First-principles data

compound & space group & system & functional & result \\
\hline
C6H14Cl2MnN2O4 & P21, no. 4 & - & r2SCAN+rVV10 & bandgap pressure coefficient αP -56.2 meV/GPa; computed band-gap deformation potential dE_g/d ln V 0.93 eV; computed volume deformation potential of the minimum direct band gap 0.94 eV; volume scaling exponent of the magnetic moment 0.01; inverse volume compressibility 16.5 GPa \\
Mn3Fe3Si2 & R3m, no. 160 & - & DFT-r2SCAN & pressure shift rate of the highest-frequency vibrational mode 3.5 cm-1/GPa; mode Grüneisen parameter γ of the highest optical phonon 1.36; lowest Grüneisen parameter among modes from 50 cm-1 upward 1.02; bulk modulus 138 GPa \\
Li2CrO4·2H2O & P212121, no. 19 & - & r2SCAN shifted to the HSE06 gap & RI at 589 nm (along a) 1.84; nb(589 nm) 1.88; index of refraction for c-polarized light (589 nm) 1.87 \\
SrGaB2O6 & R-3, no. 148 & +1% biaxial strain in the (0001) plane, other dimensions held & DFT-HSE06 & computed band gap 0.00 eV \\